We ran r²SCAN on Pb2RuTiO6 [I4/m] (remark: another spin order may be lower) and found that its total spin moment per formula unit is 2.0 μB.

When tetragonal Rh$_2$CoPb [I4/mmm] is calculated with GGA-PBEsol (remark: another spin order may be lower), the total spin moment per formula unit is 2.22 μB.

We ran r2SCAN+rVV10 on tetragonal Cu$_2$Ga$_3$ [P4/mmm] and found that its total spin moment per formula unit is 0.00 μB.

When monoclinic Sr$_2$(OH)$_3$F [P2$_1$] is calculated with r2SCAN+rVV10, the total spin moment per formula unit is 0.00 μB.

When orthorhombic NbMoO$_4$ [Cmmm] is calculated with r2SCAN+U, the total spin moment per formula unit is 0.00 μB.

When tetragonal ScCoPt$_2$ [P4/mmm] is calculated with optB88-vdW (remark: other calculations of this phase find no net moment), the total spin moment per formula unit is 1.53 μB.

When orthorhombic EuAu$_2$Ge$_2$ [Fmmm] is calculated with GGA-PBEsol (remark: another spin order may be lower), the total spin moment per formula unit is 6.81 μB.

When monoclinic GeWO$_4$ [C2/m] is calculated with r2SCAN+U, the total spin moment per formula unit is 0.00 μB.